compound; space group; case; theory; remark; result; observed
K2SiTe3O12; R-3m; -; DFT (r2SCAN); -; "electric field gradient V_zz at K 0.35 ×10²¹ V/m²; EFG asymmetry parameter η at the K site 0.00; magnitude of C_Q(K) 0.511 MHz; highest K NQR frequency 0.255 MHz; electric field gradient V_zz at Si -0.24 ×10²¹ V/m²; EFG asymmetry parameter η at the Si site 0.00"; -
cubic Sc2O3; Ia-3; interstitial Mg; hybrid DFT (HSE06); further charges may be stable; FWHM at room temperature of the luminescence from hole capture by a centre of charge +1 0.66 eV; -
rutile SnO2; P42/mnm; Al on Sn's site next to Ga on Sn's site; hybrid DFT (HSE06); the host may rearrange around Al_Sn–Ga_Sn(0); E_b for neutral pair from neutral constituents (energy released on pairing) 0.47 eV; -
breathing pyrochlore CuGaCr4S8; -; -; r²SCAN and HSE06; -; "frequency ω of the strongest infrared-active mode 334 cm⁻¹; intensity of the strongest IR band 1557 km/mol; total intensity of the IR-active modes 3488 km/mol; max. polar LO freq. 396 cm⁻¹"; -
Bi6Ti3TeO18; P1; N on O's site, site 1a at 0.39 0.36 0.41; r²SCAN with HSE06 band edges; -; PL FWHM (300 K, electron capture, initial charge 0) 0.65 eV; -
BaGaAsO; P6_3mc; -; r²SCAN + SOC; -; "thermoelectric power of the undoped crystal at 600 K with density-of-states scattering -922 μV K⁻¹; thermoelectric power of the undoped crystal at 900 K with density-of-states scattering -705 μV K⁻¹"; -
KLi2As; Pmmn; hole transport; r²SCAN + SOC; -; "300 K Seebeck coefficient when doped to 1e+18 carriers per cubic centimeter 527 μV K⁻¹; 300 K Seebeck coefficient when doped to 1e+19 carriers per cubic centimeter 330 μV K⁻¹; 300 K Seebeck coefficient when doped to 1e+20 carriers per cubic centimeter 147 μV K⁻¹; 300 K Seebeck coefficient when doped to 1e+21 carriers per cubic centimeter 22 μV K⁻¹"; -
UB4; P4/mbm; -; HSE06, corrected for spin-orbit coupling; -; ΔE_f -0.68 eV per atom; formation enthalpy -245.6 kJ/mol, or -0.50909 eV/atom (298 K)
BaAg2O2; I4_1/amd; -; a model fitted to full electron-phonon transport (PBEsol, on bands fitted to HSE06's, with spin-orbit coupling); -; optimised power factor S²σ for hole doping (directional mean, model calibrated on full matrix elements) 2.3 μW/(cm K²); -
C12H8FeN10; C2/m; -; r²SCAN+rVV10; -; "averaged Fe self-IFC 452 N/m; averaged C self-IFC 852 N/m; averaged N self-IFC 638 N/m; averaged H self-IFC 231 N/m"; -
SrGdAl3O7; Cmm2; -; DFT (r2SCAN); -; "formation energy relative to the convex hull 11 meV/atom; crystal binding energy relative to isolated atoms 6.46 eV per atom; density ρ 4.63 g/cm³"; -
Ru3Rh; P-6m2; Co substituting for Rh (site 2 of 2), 11.1% Co; hybrid DFT (HSE06); doubtful; net magnetic moment of the simulation cell (spin only) 0.745 μ_B; -
Nb2Co; -; thin (101)-oriented layer, about 10 Å thick; OFR2; -; mean density of states in a window of roughly ±0.2 eV centred on E_F 1.134 states/eV per atom; -
CuAgGeS2Te; Cm; +3% biaxial strain in the (010) plane; r²SCANh; -; theoretical energy band gap 1.06 eV; -
Sr4TiN4; P-1; -; DFT (r2SCAN); -; "second-order elastic constant C24 11.5 GPa; second-order elastic constant C25 14.8 GPa; second-order elastic constant C26 5.8 GPa; second-order elastic constant C34 -10.7 GPa; second-order elastic constant C35 -12.5 GPa; second-order elastic constant C36 3.5 GPa"; -
GaAlSe3; Cc; Mn_Al defect; the study of a defect in HSE06 (with r²SCAN+rVV10's lattice and size correction); -; "HSE06 defect acceptor level above the VBM 0.63 eV; deepest defect transition level measured from the nearer of the VBM and CBM (HSE06) 0.63 eV"; -